Computed values

Within r²SCAN, tetragonal Pr3Si6N11 (P4bm, no. 100) is found to have a centre of the most intense infrared absorption band of 842 cm^-1, an absolute infrared intensity of the most intense band of 4236 km/mol, an IR intensity summed over all modes of 26437 km/mol and a highest longitudinal-optic (LO) polar mode frequency of 1181 cm^-1.
rhombohedral LuNiF6 (R-3, no. 148) was studied in HSE, where its total magnetic moment per atom equals 0.12 Bohr magnetons per atom.